We ran DFT-r2SCAN on CaZn3Al2 (P6/mmm, hexagonal) and found that its average QTAIM atomic volume of Ca is 14.5 Å³, its average QTAIM atomic volume of Zn is 21.6 Å³ and its average QTAIM atomic volume of Al is 13.8 Å³.
We ran DFT-r2SCAN on AgGa2 (P-3m1, trigonal) and found that its average QTAIM atomic volume of Ag is 18.3 Å³ and its average QTAIM atomic volume of Ga is 16.6 Å³.
When MgVPd14 (P4/mmm, tetragonal) is calculated with DFT-r2SCAN, the average QTAIM atomic volume of Mg is 5.2 Å³, the average QTAIM atomic volume of V is 10.0 Å³ and the average QTAIM atomic volume of Pd is 15.9 Å³.
We ran DFT-r2SCAN on Cr4RuIr (F-43m, cubic) and found that its average QTAIM atomic volume of Cr is 9.6 Å³, its average QTAIM atomic volume of Ru is 15.8 Å³ and its average QTAIM atomic volume of Ir is 18.4 Å³.
When Rh4Pt3Cu (C2/m) is calculated with DFT-r2SCAN, the average QTAIM atomic volume of Rh is 13.8 Å³, the average QTAIM atomic volume of Pt is 15.8 Å³ and the average QTAIM atomic volume of Cu is 10.2 Å³.
When Sc2MgPd4Zn (R-3m, rhombohedral) is calculated with DFT-r2SCAN, the average QTAIM atomic volume of Sc is 10.2 Å³, the average QTAIM atomic volume of Mg is 5.6 Å³, the average QTAIM atomic volume of Pd is 22.7 Å³ and the average QTAIM atomic volume of Zn is 13.6 Å³.
When Y2I3 (C2/m, monoclinic) is calculated with r2SCAN+rVV10, the average QTAIM atomic volume of Y is 23.7 Å³ and the average QTAIM atomic volume of I is 48.5 Å³.
We ran DFT-r2SCAN on La2MgZrO (P4/mmm, tetragonal) and found that its average QTAIM atomic volume of La is 28.4 Å³, its average QTAIM atomic volume of Mg is 21.3 Å³, its average QTAIM atomic volume of Zr is 31.9 Å³ and its average QTAIM atomic volume of O is 12.3 Å³.
When HfCrGe (P-62m, hexagonal) is calculated with DFT-r2SCAN, the average QTAIM atomic volume of Hf is 14.7 Å³, the average QTAIM atomic volume of Cr is 13.7 Å³ and the average QTAIM atomic volume of Ge is 20.8 Å³.
When CrMn2Fe4 (P1) is calculated with DFT-r2SCAN, the average QTAIM atomic volume of Cr is 11.9 Å³, the average QTAIM atomic volume of Mn is 12.3 Å³ and the average QTAIM atomic volume of Fe is 12.6 Å³.
We ran DFT-r2SCAN on Ta3W3Mo2 (Immm) and found that its average QTAIM atomic volume of Ta is 14.7 Å³, its average QTAIM atomic volume of W is 18.5 Å³ and its average QTAIM atomic volume of Mo is 16.2 Å³.
When KLiZn2Cl6 (C2/c, monoclinic) is calculated with r2SCAN+rVV10, the average QTAIM atomic volume of K is 20.3 Å³, the average QTAIM atomic volume of Li is 3.7 Å³, the average QTAIM atomic volume of Zn is 12.8 Å³ and the average QTAIM atomic volume of Cl is 33.9 Å³.
When Cs2SrUSe4 (P2/m) is calculated with r2SCAN+rVV10, the average QTAIM atomic volume of Cs is 38.9 Å³, the average QTAIM atomic volume of Sr is 19.5 Å³, the average QTAIM atomic volume of U is 21.6 Å³ and the average QTAIM atomic volume of Se is 39.6 Å³.
We ran DFT-r2SCAN on MgZr2Al (P4/mmm) and found that its average QTAIM atomic volume of Mg is 9.7 Å³, its average QTAIM atomic volume of Zr is 26.5 Å³ and its average QTAIM atomic volume of Al is 20.3 Å³.
We ran r2SCAN+rVV10 on Cs2MoS4 (Pnma) and found that its average QTAIM atomic volume of Cs is 37.2 Å³, its average QTAIM atomic volume of Mo is 14.5 Å³ and its average QTAIM atomic volume of S is 35.0 Å³.
When Sc3ZrC2Sb2 (P3m1, trigonal) is calculated with DFT-r2SCAN, the average QTAIM atomic volume of Sc is 10.7 Å³, the average QTAIM atomic volume of Zr is 13.7 Å³, the average QTAIM atomic volume of C is 17.8 Å³ and the average QTAIM atomic volume of Sb is 31.2 Å³.
When C16H14N4OS (P-1, triclinic) is calculated with r2SCAN+rVV10, the average QTAIM atomic volume of C is 10.2 Å³, the average QTAIM atomic volume of H is 6.6 Å³, the average QTAIM atomic volume of O is 16.4 Å³, the average QTAIM atomic volume of N is 13.0 Å³ and the average QTAIM atomic volume of S is 24.5 Å³.
We ran DFT-r2SCAN on Zr2RhSi (Amm2) and found that its average QTAIM atomic volume of Zr is 14.6 Å³, its average QTAIM atomic volume of Rh is 23.0 Å³ and its average QTAIM atomic volume of Si is 21.0 Å³.
When Y4CSeS2 (P2/m, monoclinic) is calculated with DFT-r2SCAN, the average QTAIM atomic volume of Y is 15.0 Å³, the average QTAIM atomic volume of C is 22.2 Å³, the average QTAIM atomic volume of Se is 28.9 Å³ and the average QTAIM atomic volume of S is 27.8 Å³.
When Ba2CuZnO2Se2 (P3m1, trigonal) is calculated with DFT-r2SCAN, the average QTAIM atomic volume of Ba is 26.1 Å³, the average QTAIM atomic volume of Cu is 14.9 Å³, the average QTAIM atomic volume of Zn is 14.5 Å³, the average QTAIM atomic volume of O is 16.9 Å³ and the average QTAIM atomic volume of Se is 32.7 Å³.
We ran DFT-r2SCAN on LaZnIn (P63/mmc, hexagonal) and found that its average QTAIM atomic volume of La is 24.8 Å³, its average QTAIM atomic volume of Zn is 22.2 Å³ and its average QTAIM atomic volume of In is 31.1 Å³.
When NaPt2S3 (P63mc, hexagonal) is calculated with DFT-r2SCAN, the average QTAIM atomic volume of Na is 10.3 Å³, the average QTAIM atomic volume of Pt is 20.7 Å³ and the average QTAIM atomic volume of S is 23.9 Å³.
We ran r2SCAN+rVV10 on BaGa4Se7 (Pmn21, orthorhombic) and found that its average QTAIM atomic volume of Ba is 29.8 Å³, its average QTAIM atomic volume of Ga is 14.1 Å³ and its average QTAIM atomic volume of Se is 32.2 Å³.
When CdInVF6 (C2) is calculated with r2SCAN+U, the average QTAIM atomic volume of Cd is 15.2 Å³, the average QTAIM atomic volume of In is 30.2 Å³, the average QTAIM atomic volume of V is 7.9 Å³ and the average QTAIM atomic volume of F is 16.4 Å³.
When Ir2Te2BrCl (Pmm2, orthorhombic) is calculated with r2SCAN+rVV10, the average QTAIM atomic volume of Ir is 19.2 Å³, the average QTAIM atomic volume of Te is 24.9 Å³, the average QTAIM atomic volume of Br is 31.2 Å³ and the average QTAIM atomic volume of Cl is 27.1 Å³.
We ran r2SCAN+rVV10 on La3CuGeSe7 (P63, hexagonal) and found that its average QTAIM atomic volume of La is 21.6 Å³, its average QTAIM atomic volume of Cu is 14.7 Å³, its average QTAIM atomic volume of Ge is 14.6 Å³ and its average QTAIM atomic volume of Se is 30.3 Å³.
When C7H5AgN2 (P21/c, monoclinic) is calculated with r2SCAN+rVV10, the average QTAIM atomic volume of Ag is 25.1 Å³, the average QTAIM atomic volume of C is 9.5 Å³, the average QTAIM atomic volume of N is 13.1 Å³ and the average QTAIM atomic volume of H is 6.1 Å³.
We ran DFT-r2SCAN on Sc5CS4 (I4/mmm, tetragonal) and found that its average QTAIM atomic volume of Sc is 10.4 Å³, its average QTAIM atomic volume of C is 19.9 Å³ and its average QTAIM atomic volume of S is 24.2 Å³.
When Y3MgCu2 (P4/mmm) is calculated with DFT-r2SCAN, the average QTAIM atomic volume of Y is 18.9 Å³, the average QTAIM atomic volume of Mg is 29.1 Å³ and the average QTAIM atomic volume of Cu is 26.6 Å³.
When Ag5ScSe4 (C2/m) is calculated with DFT-r2SCAN, the average QTAIM atomic volume of Ag is 19.2 Å³, the average QTAIM atomic volume of Sc is 11.1 Å³ and the average QTAIM atomic volume of Se is 26.3 Å³.
When Ti2RhGa2 (P4/mbm) is calculated with DFT-r2SCAN, the average QTAIM atomic volume of Ti is 11.0 Å³, the average QTAIM atomic volume of Rh is 21.5 Å³ and the average QTAIM atomic volume of Ga is 16.8 Å³.
We ran DFT-r2SCAN on Rh2IrInB (P4/mmm, tetragonal) and found that its average QTAIM atomic volume of Rh is 15.7 Å³, its average QTAIM atomic volume of Ir is 18.1 Å³, its average QTAIM atomic volume of In is 14.7 Å³ and its average QTAIM atomic volume of B is 5.8 Å³.